First-principles data

[r²SCAN with HSE06 band edges] K4SnO4 in P-1, Sn on K's site, site 2i at 0.22 0.46 0.12 (remark: further charges may be stable): transition level above valence band (+3/+1) = 1.37 eV, transition level below conduction band (+3/+1) = 2.63 eV
[hybrid DFT (HSE06)] Ca2MgAs2 in Cmc2_1, Cr at the Mg position (Cr_Mg): transition level above valence band (+1/0) = 0.27 eV, transition level below conduction band (+1/0) = 1.62 eV, transition level above valence band (0/-1) = 0.96 eV, transition level below conduction band (0/-1) = 0.94 eV
[hybrid DFT (HSE06)] K5AgO2S in P4/mmm, F on O's site: transition level above valence band (+1/0) = 2.25 eV, transition level below conduction band (+1/0) = 0.69 eV, transition level above valence band (0/-1) = 2.69 eV, transition level below conduction band (0/-1) = 0.24 eV
[r²SCAN with HSE06 band edges] alpha-FeP4 in P21/c, Ge on P's site, site 4e at 0.07 0.72 0.86: transition level above valence band (0/-1) = 0.81 eV, transition level below conduction band (0/-1) = 1.23 eV
[hybrid DFT (HSE06)] struvite (NH4MgPO4·6H2O), Li at the Mg position (Li_Mg) (remark: further charges may be stable): transition level above valence band (+1/-1) = 1.24 eV, transition level below conduction band (+1/-1) = 5.48 eV
[r²SCAN+rVV10 with HSE06 band edges] C2H8NNaO6P2 in P-1, H vacancy defect (Vac_H), 2i position, fractional coordinates 0.25, 0.92, 0.98: transition level above valence band (+1/-1) = 2.09 eV, transition level below conduction band (+1/-1) = 5.14 eV
[r²SCAN+rVV10 with HSE06 band edges] BaAg2SnSeS3 in P1, Sn vacancy (remark: further charges may be stable): transition level above valence band (-1/-2) = 0.13 eV, transition level below conduction band (-1/-2) = 1.08 eV
[r²SCAN+rVV10 with HSE06 band edges] WMoSe4 in Cmm2, Re at the Mo position (Re_Mo): transition level above valence band (+1/0) = 1.30 eV, transition level below conduction band (+1/0) = 0.20 eV
[hybrid DFT (HSE06)] Cu2Al2TeS3 in C2, F at the Te position (F_Te): transition level above valence band (+1/-1) = 1.72 eV, transition level below conduction band (+1/-1) = 0.66 eV
[r²SCAN with HSE06 band edges] CaMgSe2 in R-3m, Ca vacancy defect (Vac_Ca): transition level above valence band (+2/-1) = 0.46 eV, transition level below conduction band (+2/-1) = 2.91 eV, transition level above valence band (-1/-2) = 0.56 eV, transition level below conduction band (-1/-2) = 2.81 eV
[hybrid DFT (HSE06)] α-aluminum oxide in R-3c, vacancy–F defect pair (Vac_O–F_O): transition level above valence band (0/-1) = 7.07 eV, transition level below conduction band (0/-1) = 1.04 eV
[hybrid DFT (HSE06)] monoclinic hafnia in P2_1/c, La at the Hf position (La_Hf): transition level above valence band (0/-1) = 0.74 eV, transition level below conduction band (0/-1) = 4.95 eV
[r²SCAN with HSE06 band edges] Ba3Y2O6 in I4/mmm, K at the Ba position (K_Ba), Wyckoff 4e, x = 0, y = 0, z = 0.18: transition level above valence band (0/-1) = 0.63 eV, transition level below conduction band (0/-1) = 3.36 eV
[r²SCAN with HSE06 band edges] CdSO4·H2O in P2_1/c, native H interstitial (H_i): transition level above valence band (+1/-1) = 4.27 eV
[DFT (r2SCAN)] cubic indium(III) oxide, Mo–C defect pair (Mo_In–C_O) (remark: a level of C_O–Mo_In may be missing): transition level above valence band (+3/+1) = 1.03 eV
[DD-RSH-CAM] cerussite (lead carbonate) in Pnma, O vacancy defect (Vac_O), on the 8d position, fractional coordinates 0.09, 0.04, 0.82 (remark: further charges may be stable): transition level above valence band (+2/0) = 3.58 eV, transition level below conduction band (+2/0) = 2.33 eV